DFT-r2SCAN predicts that Ca2Ni6As5 (I4/mmm) has a resistivity–mean free path product along the worst axis of 22.9 ×10⁻¹⁶ Ω m². DFT-r2SCAN predicts that Nb3VS6 (P6322) has a Nb-projected ⟨ωph⟩ of 224 1/cm, a V-projected ⟨ωph⟩ of 229 1/cm and a S-projected ⟨ωph⟩ of 310 1/cm. DFT-r2SCAN gives TiTa4 (R-3m) an absolute local spin moment on Ti including SOC of 0.31 Bohr magnetons and a spin contribution to the total magnetic moment with SOC of 0.45 μB per formula unit. r2SCAN+rVV10 predicts that cubic GaP (100) with a SiO2 (001) (I-42d) overlayer has a shortest nearest-neighbour distance across the interface of 1.67 Å. DFT-r2SCAN gives Ba2Nb2O7 (C2/m) (-1.5% axial strain in the [010] direction) a softest optical mode frequency at q = 0 (negative if unstable) of 57.11 1/cm, an orientationally averaged electronic relative permittivity εr,∞ of 3.112 and a directionally averaged long-wavelength refractive index of 1.764. DFT-r2SCAN predicts that Sc5Sb4S (Immm) has an a of 4.047 Å, a lattice parameter b of 5.798 Å, a unit cell dimension c of 20.46 Å, a mass per unit volume of 5.145 g/cm^3 and an average nearest-neighbor distance of 2.844 Å. DFT-r2SCAN predicts that ZrZn2Si (P4/mmm) has a ρλ figure of merit for basal-plane transport of 13.03 10⁻¹⁶ Ω m² and a product of resistivity and electron mean free path along the c direction of 17.09 10⁻¹⁶ Ω m². r2SCAN+rVV10 predicts that trigonal La2O2Se (0001) with a hexagonal NbB2 (0001) overlayer (remark: this method failed a lab check: work of separation) has an ideal work of separation of 1.88 J m-2. DFT-r2SCAN predicts that In5Te (Cmmm) has a free-carrier plasma frequency of 5.74 eV, a r.m.s. Fermi speed of 8.96 ×10⁵ m/s, a ρ0λ product of 14.2 ×10⁻¹⁶ Ω m², a lowest free-carrier plasma energy of 5.47 eV, a maximum plasma frequency of 6.24 eV and a resistivity scaling figure of merit ρλ for the best axis of 12.7 ×10⁻¹⁶ Ω m². r2SCAN + SOC predicts that CoNi8Ir2 (C2/m) has a magnetic anisotropy constant K of 2.55 MJ/m³, a magnetic anisotropy energy (MAE) of 0.22 meV per magnetic atom, a μ₀H_a of 7.6 T, a dimensionless magnetic hardness (κ) of 2.11, a theoretical maximum energy product of 143 kJ/m³ and a net spin magnetization of 0.85 T. DFT-HSE06 predicts that a vacancy–silicon defect pair (v_Sc–Si_Sc) in C-type Sc2O3 (remark: the host may rearrange around Si_Sc–v_Sc(+2); the host may rearrange around v_Sc(+1)) has a binding energy Eb (energy cost of separating the pair) for Si_Sc[+1] + v_Sc[+1] -> (Si_Sc-v_Sc)[+2] of 0.99 eV. DFT-r2SCAN gives La4AlSn3 (Pmm2) a free-carrier plasma frequency of 2.06 eV, a r.m.s. Fermi speed of 3.13 ×10⁵ m/s, a ρ0λ product of 39.7 ×10⁻¹⁶ Ω m², a lowest free-carrier plasma energy of 0.82 eV, a maximum plasma frequency of 3.21 eV and a resistivity scaling figure of merit ρλ for the best axis of 17.0 ×10⁻¹⁶ Ω m². DFT-r2SCAN predicts that Cu2InAlS4 (I-4) has a largest electro-optic tensor element rij of 1.80 pm/V, a maximum electro-optic figure of merit n³r of 32.7 pm/V and a maximum electro-optic figure of merit n³r/ε (ε along the field) of 3.51 pm/V. r2SCAN+rVV10 gives MoAgAsS (R3m) a mass per unit volume of 7.23 g/cm^3 and an atomisation energy per atom of 4.20 eV atom⁻¹. DFT-r2SCAN gives Ba(O2)3 (C2/c) a mass per unit volume of 3.10 g/cm^3. PET-OMat-S (machine-learned potential) predicts that YFeAl4 (Pmma) (remark: without LO-TO splitting) has a highest phonon wavenumber at q = 0 (without LO–TO splitting) of 455 1/cm. DFT-r2SCAN predicts that a random alloy of Fe0.75La0.25Pd3 (Pm-3m) has a ΔHf of -0.27 eV atom⁻¹. DFT-PBEsol predicts that the (1 0 1) surface of gamma-ZrH (thickness t = 8.1 Å) has a specific surface energy of 1.69 J m-2. DFT-HSE06 gives VInF3 (Pm-3m) (-3% isotropic strain within the (111) plane) a magnetization M of 0.00 μ_B/atom. GAM predicts that the (0 0 1) surface of Mg2YGa4 (C2/c) (thickness t = 8.7 Å) has an average DOS within approximately ±0.2 eV of the Fermi level of 0.585 states/eV per atom. DFT-PBEsol gives ZrFeAl (Amm2) an average transport spin polarization P (phonon scattering only) of -2 %, a phonon-limited current spin polarization P, maximized over direction of 11 %, an unsigned mean current spin polarisation with phonon scattering alone of 2 % and a phonon-limited resistivity along the most conductive direction at 300 K of 111.46 μΩ cm. DFT-r2SCAN predicts that Mg5In4Sn (P4/mmm) has a closest Mg–In contact distance of 3.15 Å and a closest Mg–Sn contact distance of 3.18 Å. PBEsol+U predicts that CsFeI2Br (C2/m) (up-up-down spin configuration) has a magnetization M of 0.27 μ_B/atom. r2SCAN+U gives BaCo4Sb2O12 (I4/m) a ΔE_hull of 7 meV/atom, a mass per unit volume of 6.29 g/cm^3 and a heat of formation with spin-orbit effects included of -1.662 eV atom⁻¹. DFT-r2SCAN predicts that La2CoRhN (P4/mmm) has a N_5d(EF) of La in states/(eV·La atom) of 0.18, a N_4f(EF) of La in states/(eV·La atom) of 0.030, a N_3d(EF) of Co in states/(eV·Co atom) of 0.72, a N_4d(EF) of Rh in states/(eV·Rh atom) of 0.34 and a N_2p(EF) of N in states/(eV·N atom) of 0.084. r2SCAN + SOC gives electrons as charge carriers in Si2Te (Cmcm) (remark: The undoped crystal's own electrons and holes change the coefficient by 10 μV/K or more up to 10²⁰ per cm³ at 300 K, up to 10²⁰ at 600 K and up to 10²¹ at 900 K, and the second set's often at heavier doping and lower temperature too. Those values, of which some even have their sign reversed, hang on the overlap, and on giving electrons and holes the same relaxation time. r2SCAN can close a real gap. HSE06 gives these bands a gap of 0.05 eV) a (PF/τ)_max (300 K) of 11 ×10¹⁰ W/(m K² s), a (PF/τ)_max (600 K) of 36 ×10¹⁰ W/(m K² s) and a (PF/τ)_max (900 K) of 62 ×10¹⁰ W/(m K² s). DFT-r2SCAN predicts that Rb2TlMgF5 (Immm) has an E(VB) − E(VB−1) of 0.95 eV. r2SCAN+rVV10 with HSE06 band edges gives a W0.25Mo0.75Te2/PtSeTe van der Waals heterostructure (remark: this method failed a lab check: barrier for holes) an Ev(PtSeTe) - Ev(Mo0.75W0.25Te2) of 0.226 eV. DFT-r2SCAN predicts that LaAu4As (F-43m) has a solar absorptance of an opaque sample of 43 %, a daylight transmittance of a 10 nm film of 16 % and a ⟨ε2^inter⟩ (800–2500 nm) of 30. DFT-r2SCAN gives CaY2ZrO6 (R3) a C15 of 6.7 GPa. r2SCAN+U gives LiAg2MnCl6 (P1) a ΔE_hull of 42 meV/atom and a mass per unit volume of 3.50 g/cm^3. DFT-r2SCAN predicts that La6Au2In (Immm) has an average QTAIM charge of La of 0.92 e, an average QTAIM charge of Au of -1.84 e and an average QTAIM charge of In of -1.86 e.